ZrNbSr2O6 (P4/mmm, no. 123) by PBEsol → volume of the unit cell (10 atoms) 135.5 Å³, volume per atom 13.55 Å³